First-principles data

With DFT (PBE), we obtain for LiTaF3 [P63/mmc, #194] a unit-cell volume of 181.1 Å³, a number of formula units Z of 2 and a volume per atom of 18.11 Å³.
With SevenNet-l3i5+D3(BJ) (machine-learned potential), we obtain for HBiSe2O6 [Cmc21, #36] a cell volume (Z = 4) of 677.7 Å³.
With AM05, we obtain for RbCuZnS2 [Cmme] a cell volume V (Z = 4) of 463.3 Å³.
Calculations on Cd8S3Se5 [R3m] with HSEsol yield a cell volume (hexagonal axes) of 1278 Å³ and a number of atoms in the cell of 48.